Computed values

Formula, Symmetry, Method, Surface energy σ [J m⁻²]
(001)-oriented Co3Si surface, Cmcm, r2SCAN, 2.37